DFT results

| Crystal | Symmetry | System | Functional | Remark | Result |
|---|---|---|---|---|---|
| Mn$_3$S$_6$V | R3 | - | r2SCAN | - | number of electrons in occupied 3d states per Mn atom 5.2; DOS-weighted average of E − E$_F$ over occupied Mn 3d states -3.72 eV; number of electrons in occupied 3d states per V atom 3.7; DOS-weighted average of E − E$_F$ over occupied V 3d states -2.14 eV; number of electrons in occupied 3p states per S atom 4.8; DOS-weighted average of E − E$_F$ over occupied S 3p states -3.57 eV |
| CaFe2As2 | I4/mmm | - | r2SCAN | - | bulk modulus K 62 GPa |
| Ag$_3$Sn (100)/InN (10$\bar{1}$0) Schottky contact | - | - | r2SCAN+rVV10 with HSE06 band edges | this method failed a lab check: a barrier's change between two metals on one substrate | electron injection barrier -0.53 eV; hole injection barrier 1.21 eV |
| Hf4InAlC2 | P-6m2 | - | r2SCAN | - | mean net atomic charge of Hf from Bader analysis 1.60 e; mean net atomic charge of In from Bader analysis -0.93 e; mean net atomic charge of Al from Bader analysis -0.90 e; mean net atomic charge of C from Bader analysis -2.28 e |
| Mg2HgSe2Te | Cm | - | optPBE-vdW | - | electron effective mass 0.13 m_0 |
| BiSbOSe2 | Cmc21 | - | r2SCAN+D3(BJ)-ATM | doubtful | one-third of the trace of the high-frequency dielectric tensor 13.78; static refractive index n(0) averaged over directions 3.712 |
| In$_5$Mg$_6$Sr$_3$ | Immm | - | r2SCAN | - | EPC constant λ 0.57; relative contribution of the three lowest phonon branches to λ 23 %; superconducting T$_c$ 1.3 K; superconducting critical temperature T$_c$ (anisotropic calculation) 1.5 K; T$_c$^McMillan 1.6 K; Allen–Dynes T$_c$ 1.6 K |
| a-Ge$_{47}$Te$_{13}$Se$_{40}$ (at.%) | - | - | r2SCAN with HSE06's shift | a learned potential made the glass | RI at 1550 nm 3.782 |
| NiAl2O4 | P4122 | at 300 K | r2SCAN+U | - | κ$_L$ along a 36 W m-1 K-1; κ$_L$,b 36 W m-1 K-1; lattice thermal conductivity along the c axis 38 W m-1 K-1 |
| film of Al (100) on BaZnOS (010) | - | - | r2SCAN+rVV10 | this method failed a lab check: work of separation | work of interfacial separation 0.513 J/m^2 |
| OTa | R$\bar{3}$m | - | LDA+SOC | without LO-TO splitting | highest-frequency Γ mode without LO–TO splitting 346 cm^-1 |
| ErKO$_8$W$_2$ | C2/c | - | r2SCAN | - | u$_{rms}$(W) along a at 298 K 0.068 Å; rms vibrational amplitude of W in the b direction at 298 K 0.065 Å; root-mean-square displacement of tungsten along the c axis at 298 K 0.065 Å; u$_{rms}$(O) along a at 298 K 0.094 Å; rms vibrational amplitude of O in the b direction at 298 K 0.088 Å; root-mean-square displacement of oxygen along the c axis at 298 K 0.089 Å |
| Fe$_3$Zn$_5$ | Cmmm | - | r2SCAN | metallic, and in good metals electrons carry most of the heat | B/G 2.28; longitudinal sound velocity v$_L$ 4.99 km/s; transverse wave speed c$_T$ 2.62 km/s; mean acoustic wave velocity 2.93 km/s; Debye temperature 373 K; minimum lattice contribution to the thermal conductivity 1.0 W m-1 K-1 |
| ε-NNb | - | - | r2SCAN | - | optical dielectric constant (real part, 633 nm) 25; dielectric loss factor ε″ at 633 nm wavelength 15 |
| (100) SbSc$_2$Te surface | P4/mmm | top layer half a plane of ScTe, then ScSb | r2SCAN+rVV10 | - | specific surface energy 0.9 J/m^2 |
| V$_4$CH$_3$ | R$\bar{3}$m | - | r2SCAN | - | volume per atom 8 Å³ per atom |